First-principles data

crystal; space group; method; result
C2H6ClN3OS; P21/c; r2SCAN + spin-orbit coupling; "valence-band spin splitting 0.00 meV; valence-band spin-splitting coefficient α 0.00 eV Å; SOC-induced conduction-band spin splitting 0.00 meV; k-linear conduction-band spin-splitting coefficient 0.00 eV Å"
PdTeO4; C2/c; r2SCAN + spin-orbit coupling; "valence-band spin splitting 0.00 meV; valence-band spin-splitting coefficient α 0.00 eV Å; SOC-induced conduction-band spin splitting 0.00 meV; k-linear conduction-band spin-splitting coefficient 0.00 eV Å"
Rb3 Sc2 Se6 Y1; No. 12; r2SCAN + spin-orbit coupling; "valence-band spin splitting 0.00 meV; valence-band spin-splitting coefficient α 0.00 eV Å; SOC-induced conduction-band spin splitting 0.00 meV; k-linear conduction-band spin-splitting coefficient 0.00 eV Å"
Tl4GeSiS6; P1; r2SCAN + spin-orbit coupling; "valence-band spin splitting 4 meV; SOC-induced conduction-band spin splitting 41 meV"
Ba1 Pb5 S6; No. 12; r2SCAN + spin-orbit coupling; "valence-band spin splitting 0.00 meV; valence-band spin-splitting coefficient α 0.00 eV Å; SOC-induced conduction-band spin splitting 0.00 meV; k-linear conduction-band spin-splitting coefficient 0.00 eV Å"
RbNa3SnO4; I41/a; r2SCAN + spin-orbit coupling; "valence-band spin splitting 0.00 meV; valence-band spin-splitting coefficient α 0.00 eV Å; SOC-induced conduction-band spin splitting 0.00 meV; k-linear conduction-band spin-splitting coefficient 0.00 eV Å"
C12H16N2O4; No. 2; r2SCAN + spin-orbit coupling; "valence-band spin splitting 0.00 meV; valence-band spin-splitting coefficient α 0.00 eV Å; SOC-induced conduction-band spin splitting 0.00 meV; k-linear conduction-band spin-splitting coefficient 0.00 eV Å"
TiTaSbO6; P-31c; r2SCAN + spin-orbit coupling; "valence-band spin splitting 0.00 meV; valence-band spin-splitting coefficient α 0.00 eV Å; SOC-induced conduction-band spin splitting 0.00 meV; k-linear conduction-band spin-splitting coefficient 0.00 eV Å"
CsTh2(PO4)3; C2/c; r2SCAN + spin-orbit coupling; "valence-band spin splitting 0.00 meV; valence-band spin-splitting coefficient α 0.00 eV Å; SOC-induced conduction-band spin splitting 0.00 meV; k-linear conduction-band spin-splitting coefficient 0.00 eV Å"
Sr2Cu2S3; C2/m; r2SCAN + spin-orbit coupling; "valence-band spin splitting 0.00 meV; valence-band spin-splitting coefficient α 0.00 eV Å; SOC-induced conduction-band spin splitting 0.00 meV; k-linear conduction-band spin-splitting coefficient 0.00 eV Å"
Ag1 O8 Rb1 Re2; No. 12; r2SCAN + spin-orbit coupling; "valence-band spin splitting 0.00 meV; valence-band spin-splitting coefficient α 0.00 eV Å; SOC-induced conduction-band spin splitting 0.00 meV; k-linear conduction-band spin-splitting coefficient 0.00 eV Å"
PdP4F12; I-43m; r2SCAN + spin-orbit coupling; "valence-band spin splitting 0.00 meV; SOC-induced conduction-band spin splitting 0.00 meV"
F1 Lu3 O12 Se4; No. 173; r2SCAN + spin-orbit coupling; "valence-band spin splitting 0.00 meV; valence-band spin-splitting coefficient α 0.08 eV Å; SOC-induced conduction-band spin splitting 6 meV; k-linear conduction-band spin-splitting coefficient 0.10 eV Å"
Bi1 Cl6 In1 Mg1; No. 163; r2SCAN + spin-orbit coupling; "valence-band spin splitting 0.00 meV; valence-band spin-splitting coefficient α 0.00 eV Å; SOC-induced conduction-band spin splitting 0.00 meV; k-linear conduction-band spin-splitting coefficient 0.00 eV Å"
SrHg2Cl6; C2/m; r2SCAN + spin-orbit coupling; "valence-band spin splitting 0.00 meV; valence-band spin-splitting coefficient α 0.00 eV Å; SOC-induced conduction-band spin splitting 0.00 meV; k-linear conduction-band spin-splitting coefficient 0.00 eV Å"
layered perovskite strontium pyroniobate; No. 36; r2SCAN + spin-orbit coupling; "valence-band spin splitting 0.00 meV; SOC-induced conduction-band spin splitting 0.00 meV; k-linear conduction-band spin-splitting coefficient 0.07 eV Å"